First-principles data

DFT (r2SCAN) gives tetragonal AuMoHf$_2$ in P4/mmm a density of states at the Fermi level of 0.72 per eV per atom.
DFT (r2SCAN) gives SrAgGe in Imm2 a density of states at the Fermi level of 0.30 per eV per atom.
DFT (r2SCAN) predicts that tetragonal Ca$_4$BaSi$_3$ in P4/mmm has a density of states at the Fermi level of 0.47 per eV per atom.
DFT (r2SCAN) predicts that orthorhombic Bi$_6$Pd$_6$Ca in Immm has a density of states at the Fermi level of 0.53 per eV per atom.
DFT (r2SCAN) gives tetragonal GaAu$_6$Cu in I4/mmm a density of states at the Fermi level of 0.25 per eV per atom.
DFT (r2SCAN) gives orthorhombic ordered Ta$_{1.5}$Nb$_{1.5}$Ir in Pmm2 a density of states at the Fermi level of 0.41 per eV per atom.
DFT (r2SCAN) gives orthorhombic PdRhNiTa in Pmmm a density of states at the Fermi level of 0.14 per eV per atom.
DFT (r2SCAN) gives tetragonal Ga$_3$Ge in P4/mmm a density of states at the Fermi level of 0.39 per eV per atom.